DFT results

## monoclinic Hf2GaAl [P21/m]
r²SCAN results
elastic constant C44: 133 GPa
elastic constant C55: 76.4 GPa
elastic constant C66: 81.4 GPa
elastic constant C15: -1.0 GPa
elastic constant C25: -15.6 GPa
elastic constant C35: 23.2 GPa